Q: What does r2SCAN+rVV10 give for VO2(ClO2) (P21)?
A: The computed band gap is 1.50 eV.

Task: estimate the WC result for NaP3 (R-3m).
Answer: energy of formation 0.30 eV per atom

Task: estimate the the Bethe-Salpeter equation (on r2SCAN's bands) result for BaBiO2Cl (Cmcm).
Answer: binding energy of the lowest singlet exciton by the Bethe-Salpeter equation 0.843 eV, height of the first bright exciton above the lowest singlet 499 meV, separation of the lowest singlet from the first that isn't dark 407 meV, total oscillator strength of the first bright exciton 0.97 per nm³, best-polarised oscillator strength of the first bright exciton 2.9 per nm³ and height of the lowest singlet exciton above the lowest triplet 215.9 meV

Q: What does DFT-r2SCAN give for ScHf2P (Pnma)?
A: The net moment is 0.00 μB per atom.